Calculated properties

Within r2SCAN, PaZn2Al2 (#139) is found to have a total spin moment per formula unit of 1.16 μB. Within r2SCAN+rVV10, Mg7Bi5 (#160) is found to have a total spin moment per formula unit of 0.00 μB. NaLa(SO4)2 (#2) was studied in HSE06, where its total spin moment per formula unit equals 0.00 μB. MgFe2O4 (#141) was studied in WC, where its total spin moment per formula unit equals 0.00 μB. Within r2SCAN, SrRhBr6 (#166) (remark: another spin order may be lower) is found to have a total spin moment per formula unit of 1.00 μB. CeBi3S6 (#11) was studied in r2SCAN+rVV10, where its total spin moment per formula unit equals 0.00 μB. CdMnSi (P4/nmm) was studied in rVV10 (remark: not the ground state), where its total spin moment per formula unit equals 1.74 μB. Within r2SCAN, Pb2SnF6 (#13) is found to have a total spin moment per formula unit of 0.00 μB. ThSiO4 (I41/amd) was studied in r2SCAN, where its total spin moment per formula unit equals 0.00 μB. Within r2SCAN, Al4P2S3 (#9) is found to have a total spin moment per formula unit of 0.00 μB. Within r2SCAN, MgAlB (#216) is found to have a total spin moment per formula unit of 0.00 μB. Within r2SCAN, ScZr2V3N3 (#129) is found to have a total spin moment per formula unit of 0.00 μB. Within vdW-DF, Cs2CrFeCl6 (#12) (remark: other calculations of this phase find no net moment) is found to have a total spin moment per formula unit of 7.18 μB. CoAu3Cu (C2/c) was studied in HSE06 (remark: not the ground state), where its total spin moment per formula unit equals 2.11 μB. Within r2SCAN, NbMnRh14 (#123) is found to have a total spin moment per formula unit of 0.00 μB. Within r2SCAN, SrCuPH (#129) is found to have a total spin moment per formula unit of 0.00 μB.